First-principles data

Ti2NbAl5 in I4/mmm; r2SCAN; mean interband ε2 from 800 to 2500 nm 28
NiSrTeO6 in P312, evaluated at temperature T = 300 K; r2SCAN+U; frequency below which heat is carried in 100 nm grains (50%) 92 cm-1; frequency below which heat is carried in 100 nm grains (90%) 249 cm-1
ordered AgGaSe0.5S1.5 in C2, evaluated at temperature T = 300 K; r2SCAN; median free path (heat carriers) 7.8 nm; median speed (heat carriers) 1.6 km/s; median lifetime (heat carriers) 5.5 ps
Rb2MgGeTe4 in I-42m, +0.8% biaxial strain in the (100) plane; r2SCAN (remark: doubtful); static permittivity 8.5
Al4Co3Ir in P4/mmm; PBEsol; lowest optical phonon at the zone centre (negative if imaginary) 103.4 cm⁻¹
BaMn2PBi in I4mm; LDA (remark: not the ground state); theoretical band gap 0.00 eV
InSe(0001) [P-6m2] covered by CaMg2N2(0001); r2SCAN+rVV10; work of separation 0.41 J/m²; shortest distance across 2.98 Å; interface dipole -1.09 eV
Al2Ti2Zr in P4/mbm; r2SCAN; mean Bader basin volume (Zr) 19.8 Å³; mean Bader basin volume (Ti) 13.7 Å³; mean Bader basin volume (Al) 21.4 Å³
Ni2CrB4 in Immm; r2SCAN; colour CIELAB (L*) 77; colour CIELAB (a*) 1; colour CIELAB (b*) 4; colour CIELAB (C*) 4
GaCu6PtBa2 in R-3m; r2SCAN; permittivity at 633 nm (ε1) -6.1; permittivity at 633 nm (ε2) 16
AgSrAs in P-62m; r2SCAN; interband ε2 (0.5 eV) 3.0; interband ε2 (0.75 eV) 3.2; interband ε2 (1 eV) 3.3; interband ε2 (1.25 eV) 3.4; interband ε2 (1.5 eV) 8.1; interband ε2 (2 eV) 6.0
SnGaSr2Se5 in Cmc21; r2SCAN+rVV10; resistivity times mean free path along worst axis 87.5 ×10⁻¹⁶ Ω m²
Hg2GeSe4 in I-4, at 300 K; r2SCAN+rVV10; cubic forces at classical thermal displacements percent of harmonic 21; four phonon percent of heat carrying phonons scattering 19; tunnelling percent of conductivity 7
Np2CeCa3P6 in C2/m; r2SCAN; site moments (Ce) -0.04 μB; site moments (Np) 3.18 μB
YbTlSe2 in P63/mmc; r2SCAN; volume 28.1 Å³/atom
VNbTaO6 in P-31c; r2SCAN+U shifted to the HSE06 gap; theoretical onset above band gap 0.06 eV; onset of direct absorption at 10 per μm 1.69 eV; direct absorption at 589 nm 28 per μm; efficiency of an ideal solar cell 0.5 μm thick by direct absorption 29.6 %
glassy Ge22Sb43Te35; r2SCAN with HSE06's shift (remark: a learned potential made the glass; this method failed a lab check: Tauc gap, between like materials); theoretical Tauc gap 0.233 eV
SrZnO2(001)/MoSe2(0001) heterojunction; r2SCAN+rVV10 with HSE06 band edges; valence offset (film less substrate) -1.37 eV; conduction offset (film less substrate) 1.08 eV
Ta3CoRu2 in Cmmm; r2SCAN; states at the Fermi level 0.73 per eV per atom
NiAs-type CuSn, +1.2% (10-10) biaxial strain; HSE03; lowest optical phonon at the zone centre (negative if imaginary) 97.18 cm⁻¹
KTlO2 in R-3m, Cl on O's site; r2SCAN with HSE06 band edges (remark: further charges may be stable); transition level below conduction band (+1/0) 0.03 eV
CuMgAs in P4/nmm, Va_As center; HSE06 (remark: further charges may be stable); transition level above valence band (+1/0) 0.22 eV; transition level below conduction band (+1/0) 0.01 eV
NbTi3 in Pmmn; LDA; density of states within about 0.4 eV of the Fermi level 1.426 states/eV per atom
LaEuCoH6 in F-43m; r2SCAN; energy of formation -0.60 eV/atom